Compound  Symmetry  System  Theory  Result
Li₂Zr₃N₄  R3̄m, No. 166  spin-orbit: if heavy  r²SCAN  r2SCAN resistivity of a square wire of width 8 nm at 300 K, including any spin-orbit correction 68.8 μΩ cm
Sc₃As₂Se  Immm, No. 71  -  r²SCAN  r2SCAN resistivity of a square wire of width 8 nm at 300 K, including any spin-orbit correction 29.5 μΩ cm; r2SCAN Drude scattering time τ of electrons at 300 K, including any SOC correction 17.1 fs; r2SCAN Ziman electron-phonon resistivity at 77 K, SOC-corrected where applicable 1.79 μΩ cm; bare plasma frequency from the r2SCAN functional, after any correction for spin-orbit effects 4.12 eV; (1/ρ)(dρ/dT) of the phonon-limited resistivity at 300 K in r2SCAN with any SOC correction 0.383 % per K; ratio of the resistivity along the least conductive direction to that along the most conductive 1.06